At the HSE06 level, NaHg2GaTe4 [I-42m] shows a calculated Eg^dir of 0.829 eV and a harmonic mean of the directional hole effective masses of 0.204 m0.
At the HSE06 level, C40 CrSi2 [P6_222] shows a calculated Eg^dir of 1.471 eV. As measured, it has a smallest direct gap of 0.67 eV (optical absorption).